cubic YAgAuZn [F-43m, No. 216] by r2SCAN => ΔE_hull 108 meV per atom, cohesive energy 3.42 eV per atom, total DOS at the Fermi energy 0.54 per eV per atom, band value of the electronic specific heat coefficient 5.08 mJ/(mol K²), mass density 9.81 g cm⁻³, E_form (SOC) -0.464 eV per atom
tetragonal MgPd5Ga [P4/mmm, No. 123] by r2SCAN => ΔE_hull 76 meV per atom, cohesive energy 4.06 eV per atom, total DOS at the Fermi energy 0.43 per eV per atom, band value of the electronic specific heat coefficient 7.14 mJ/(mol K²), mass density 9.41 g cm⁻³
tetragonal MgCo3Ga2 [P4/mmm, No. 123] by r2SCAN => ΔE_hull 102 meV per atom, cohesive energy 3.66 eV per atom, total DOS at the Fermi energy 0.37 per eV per atom, band value of the electronic specific heat coefficient 5.22 mJ/(mol K²), mass density 7.55 g cm⁻³
hexagonal Y3IrAl3Sn2 [P-62m, No. 189] by r2SCAN => ΔE_hull 50 meV per atom, cohesive energy 4.95 eV per atom, total DOS at the Fermi energy 0.24 per eV per atom, band value of the electronic specific heat coefficient 5.04 mJ/(mol K²), mass density 6.57 g cm⁻³, E_form (SOC) -0.861 eV per atom
rhombohedral MgNi6Al8 [R-3, No. 148] by r2SCAN => ΔE_hull 53 meV per atom, cohesive energy 4.45 eV per atom, total DOS at the Fermi energy 0.27 per eV per atom, band value of the electronic specific heat coefficient 9.6 mJ/(mol K²), mass density 4.75 g cm⁻³
tetragonal Mg [I4/mmm, No. 139] by r2SCAN => ΔE_hull 27 meV per atom, cohesive energy 1.68 eV per atom, total DOS at the Fermi energy 0.39 per eV per atom, band value of the electronic specific heat coefficient 0.91 mJ/(mol K²), mass density 1.79 g cm⁻³; vs experiment: Mg (P63/mmc): cohesive energy = 146.4 kJ/mol (enthalpy of atomisation); Mg (hex, P63/mmc): density = 1.74 g/cm³; Mg (phase not stated): Sommerfeld coefficient = 1.36 mJ/(mol K²) (1.8 to 4.2 K, low-temperature calorimetry)
Zr2RhCu [Amm2] by r2SCAN => ΔE_hull 23 meV per atom, cohesive energy 5.69 eV per atom, total DOS at the Fermi energy 0.84 per eV per atom, band value of the electronic specific heat coefficient 7.92 mJ/(mol K²), mass density 8.07 g cm⁻³
orthorhombic Ni3Rh2Cu [Fddd, No. 70] by r2SCAN => ΔE_hull 40 meV per atom, cohesive energy 4.75 eV per atom, total DOS at the Fermi energy 0.88 per eV per atom, band value of the electronic specific heat coefficient 12.42 mJ/(mol K²), mass density 10.31 g cm⁻³
orthorhombic Y2Pt5Cu5 [Pmmm, No. 47] by r2SCAN => ΔE_hull 36 meV per atom, cohesive energy 5.30 eV per atom, total DOS at the Fermi energy 0.39 per eV per atom, band value of the electronic specific heat coefficient 11.0 mJ/(mol K²), mass density 12.52 g cm⁻³, E_form (SOC) -0.615 eV per atom
orthorhombic SrIrSi [Cmce, No. 64] by r2SCAN => ΔE_hull 0.0 meV per atom, cohesive energy 5.39 eV per atom, total DOS at the Fermi energy 0.28 per eV per atom, band value of the electronic specific heat coefficient 2.01 mJ/(mol K²), mass density 7.03 g cm⁻³, E_form (SOC) -0.855 eV per atom
orthorhombic LaSc2Zr [Pmmm, No. 47] by r2SCAN => ΔE_hull 110 meV per atom, cohesive energy 4.31 eV per atom, total DOS at the Fermi energy 1.05 per eV per atom, band value of the electronic specific heat coefficient 9.92 mJ/(mol K²), mass density 4.92 g cm⁻³
BaAg2VSe3S [P1] by r²SCAN+rVV10 => ΔE_hull 71 meV per atom, cohesive energy 4.05 eV per atom, total DOS at the Fermi energy 0.11 per eV per atom, band value of the electronic specific heat coefficient 2.08 mJ/(mol K²), mass density 5.56 g cm⁻³
orthorhombic Rh6Zn5In [Immm, No. 71] by r2SCAN => ΔE_hull 4 meV per atom, cohesive energy 3.99 eV per atom, total DOS at the Fermi energy 0.42 per eV per atom, band value of the electronic specific heat coefficient 11.9 mJ/(mol K²), mass density 10.59 g cm⁻³
tetragonal CaB2C [P4_2/mbc, No. 135] by r2SCAN => ΔE_hull 68 meV per atom, cohesive energy 5.87 eV per atom, total DOS at the Fermi energy 0.24 per eV per atom, band value of the electronic specific heat coefficient 2.28 mJ/(mol K²), mass density 2.77 g cm⁻³
tetragonal Cu3FeS4 [I-42m, No. 121] by r2SCAN => ΔE_hull 5 meV per atom, cohesive energy 3.93 eV per atom, total DOS at the Fermi energy 0.47 per eV per atom, band value of the electronic specific heat coefficient 8.80 mJ/(mol K²), mass density 4.41 g cm⁻³; vs experiment: Cu3FeS4 (idaite): density = 4.2 g/cm³ (specific gravity)
monoclinic Y4GaPTe2 [P2/m, No. 10] by r²SCAN+rVV10 => ΔE_hull 40 meV per atom, cohesive energy 5.10 eV per atom, total DOS at the Fermi energy 0.23 per eV per atom, band value of the electronic specific heat coefficient 4.40 mJ/(mol K²), mass density 5.55 g cm⁻³, E_form (SOC) -1.479 eV per atom